Computed values

We ran r2SCAN+rVV10 on Cr2SbTe (space group P-6m2) (+2.4% biaxial strain in the (0001) plane, other dimensions held) and found that its magnetic moment per atom is 1.76 μ_B/atom.

When ZnAl$_{2}$ (space group Immm) is calculated with r2SCAN meta-GGA, the magnetic moment per atom is 0.00 μ_B/atom.

When Ag2ZnGeS4 (space group I-42m) is calculated with HSEsol, the magnetic moment per atom is 0.00 μ_B/atom.

When RbLiZn2Te3 (space group Ama2) is calculated with r2SCAN meta-GGA, the magnetic moment per atom is 0.00 μ_B/atom.

We ran DFT (PBE) on MgMn$_{3}$C (space group Pm$\bar{3}$m) and found that its magnetic moment per atom is 1.39 μ_B/atom.

When NiFeBr$_{2}$Cl$_{2}$ (space group Imma) is calculated with r2SCAN+U, the magnetic moment per atom is 0.00 μ_B/atom.

We ran DFT (PBEsol) on LaPd$_{7}$B$_{2}$ (space group P$\bar{6}$m2) and found that its magnetic moment per atom is 0.00 μ_B/atom.

When ScCo (space group Pm-3m) is calculated with r2SCAN meta-GGA, the magnetic moment per atom is 0.00 μ_B/atom.

We ran r2SCAN+rVV10 on CsBSe2 (space group C2/c) and found that its magnetic moment per atom is 0.00 μ_B/atom.

We ran r2SCAN+rVV10 on CsNaVSe$_{3}$ (space group Cmcm) (remark: the magnetic order is undecided) and found that its magnetic moment per atom is 0.17 μ_B/atom.

We ran r2SCAN meta-GGA on orthorhombic CaHfO$_{3}$ and found that its magnetic moment per atom is 0.00 μ_B/atom.

When HfB2 (space group R-3m) is calculated with DFT (PBE), the magnetic moment per atom is 0.00 μ_B/atom.